{"compound": "monoclinic Ba2SrAl2As4", "space_group": "C2/m", "method": "r2SCAN+rVV10", "conduction-band effective mass [m0]": 0.33}
{"compound": "cubic Ca4P2Te", "space_group": "Fd-3m", "method": "r2SCAN+rVV10", "elastic constant C11 [GPa]": 44.2, "elastic constant C12 [GPa]": 36.2, "elastic constant C44 [GPa]": 15.4}
{"compound": "tetragonal Fe3Co4Si", "space_group": "I4/mmm", "method": "DFT-r2SCAN", "net magnetization [μB/atom]": 1.97}
{"compound": "monoclinic Hf3NiPd3As4", "space_group": "Pm", "method": "DFT-r2SCAN", "shortest Ni–As bond length [Å]": 2.36, "shortest Pd–As bond length [Å]": 2.48, "shortest Hf–As bond length [Å]": 2.66}
{"compound": "rhombohedral WPd4", "space_group": "R-3m", "method": "DFT-r2SCAN", "rigidity modulus [GPa]": 30.3, "elastic modulus [GPa]": 86.7, "Poisson's ratio ν": 0.43, "crystal density [g/cm³]": 13.5, "B [GPa]": 209, "A_U": 40}
{"compound": "orthorhombic HoPt", "space_group": "Pnma", "method": "DFT-r2SCAN", "shortest Ho–Pt bond length [Å]": 2.84}
{"compound": "monoclinic MgBr2·9H2O", "space_group": "C2/c", "method": "r2SCAN+rVV10", "energy separation between the two highest valence bands [eV]": 0.00}
{"compound": "tetragonal ScTiIr2", "space_group": "P4/mmm", "method": "DFT-r2SCAN", "unscreened intraband plasma energy [eV]": 5.39, "smallest principal value of unscreened ħω_p [eV]": 3.83, "lowest plasmon frequency [eV]": 11.74, "solar absorptivity of the opaque material [%]": 43, "visible transmittance T_vis at a film thickness of 10 nm [%]": 26, "spectral width of the indefinite-permittivity range [eV]": 0.00}
{"compound": "monoclinic HfZrS3Se", "space_group": "Pm", "method": "vdW-DF2", "lowest ω_opt(Γ) (< 0 if imaginary) [cm⁻¹]": 51.23}
{"compound": "monoclinic Ti4Nb4Mo3", "space_group": "C2/m", "method": "DFT-r2SCAN", "bulk elastic modulus [GPa]": 167}
{"compound": "triclinic CsPu3O9", "space_group": "P-1", "method": "r2SCAN+U", "net magnetization [μB/atom]": 0.54}
{"compound": "K2NaFeF6", "space_group": "Fm-3m", "method": "DFT-HSE06", "high-frequency dielectric constant": 2.06, "index of refraction (n)": 1.44, "birefringence": 0.000, "normal-incidence reflectance below the band gap": 0.032, "electronic polarizability volume [Å³ per formula unit]": 8.88}